With DFT-LDA, we obtain for hexagonal SnCd3Br8 [P-6m2, hexagonal] a hole effective mass (harmonic mean over directions) of 1.357 m0.

With HSE, we obtain for monoclinic BaWO2F4 [Cm, monoclinic] a calculated smallest direct band-gap energy Eg,dir of 5.73 eV.

Calculations on zinc-blende ZnS [F-43m] (+1.5% uniaxial strain along [111]) with GGA-PBEsol (remark: doubtful) yield a uniaxial stress (tension positive) of 1.710 GPa.

Calculations on hexagonal SrSnN2 [P6_3/mmc, hexagonal] with r²SCAN yield an enthalpy of formation of -0.4 eV/atom.

With r²SCAN, we obtain for YCo2B2 [I4/mmm] a rigidity modulus of 115 GPa and an elastic modulus of 276 GPa.

With r²SCAN, we obtain for CaReO3 [R-3] a ρ_calc of 7.07 g cm⁻³ and a cohesive energy Ec of 5.82 eV/atom.

Calculations on tetragonal HfTaNbC3 [I4mm, tetragonal] with PET-OMAD-S (machine-learned potential) yield a bulk modulus B of 269 GPa.

With GGA-PBEsol, we obtain for BaGaSiH [P3m1] a stiffness matrix element C33 of 66.15 GPa, a stiffness matrix element C44 of 45.64 GPa, a Poisson's ratio (Voigt–Reuss–Hill average) of 0.185, a longitudinal wave velocity of the polycrystalline aggregate of 4.708 km s⁻¹, an isotropic aggregate VS of 2.927 km s⁻¹ and an elastic-constant Debye temperature TD of 354.5 K.